formula & symmetry & theory & result \\
\hline
Sr2In2O5 & C2/m & r²SCAN & nearest-neighbour bond length d(In–O) 2.13 Å; nearest-neighbour bond length d(Sr–O) 2.45 Å \\
Ti13Se24 & P-1 & r²SCAN & nearest-neighbour bond length d(Ti–Se) 2.49 Å \\
Ba4BiSbN & I4mm & r2SCAN+rVV10 & nearest-neighbour bond length d(Ba–N) 2.64 Å; nearest-neighbour bond length d(Ba–Sb) 3.54 Å; nearest-neighbour bond length d(Ba–Bi) 3.57 Å \\
K5AmTaP4 & Cc & r2SCAN+rVV10 & nearest-neighbour bond length d(Ta–P) 2.39 Å; nearest-neighbour bond length d(Am–P) 2.99 Å; nearest-neighbour bond length d(K–P) 3.14 Å \\
SrNi2P2 & P4/nmm & r²SCAN & nearest-neighbour bond length d(Ni–P) 2.27 Å; nearest-neighbour bond length d(Sr–P) 3.09 Å \\
Ni2AuSe3 & P-3m1 & r²SCAN & nearest-neighbour bond length d(Ni–Se) 2.31 Å; nearest-neighbour bond length d(Ni–Au) 2.65 Å \\
CaInGa6 & Pmm2 & r²SCAN & minimum Ga–Ga interatomic distance 2.57 Å; nearest-neighbour bond length d(In–Ga) 3.02 Å; nearest-neighbour bond length d(Ca–Ga) 3.11 Å \\
Ti4TaMo & C2/m & r²SCAN & nearest-neighbour bond length d(Ti–Mo) 2.56 Å; nearest-neighbour bond length d(Ta–Mo) 2.80 Å \\
GaV2S4 & Imm2 & r²SCAN & nearest-neighbour bond length d(V–S) 2.36 Å; nearest-neighbour bond length d(Ga–S) 2.80 Å \\
Y6Ge2As3Te & C2/m & r2SCAN+rVV10 & nearest-neighbour bond length d(Y–As) 2.83 Å; nearest-neighbour bond length d(Y–Ge) 2.92 Å; nearest-neighbour bond length d(Y–Te) 3.05 Å \\
WCrAl2 & F-43m & r²SCAN & nearest-neighbour bond length d(Cr–Al) 2.61 Å; nearest-neighbour bond length d(W–Al) 2.61 Å \\
Ce2VO2Se2 & C2/m & r²SCAN & nearest-neighbour bond length d(V–O) 2.08 Å; nearest-neighbour bond length d(Ce–O) 2.29 Å; nearest-neighbour bond length d(V–Se) 2.72 Å \\
Ca2Rh3CuSn4 & P-4m2 & r²SCAN & nearest-neighbour bond length d(Rh–Sn) 2.58 Å; nearest-neighbour bond length d(Cu–Sn) 2.61 Å; nearest-neighbour bond length d(Ca–Rh) 3.41 Å \\
Tl3LaY2Se6 & C2/m & r2SCAN+rVV10 & nearest-neighbour bond length d(Y–Se) 2.87 Å; nearest-neighbour bond length d(La–Se) 2.98 Å; nearest-neighbour bond length d(Tl–Se) 3.25 Å \\
hcp Kr & P63/mmc & r2SCAN+rVV10 & minimum Kr–Kr interatomic distance 3.94 Å \\
Zr5Si3N & P6_3/mcm & r²SCAN & nearest-neighbour bond length d(Zr–N) 2.32 Å; nearest-neighbour bond length d(Zr–Si) 2.79 Å \\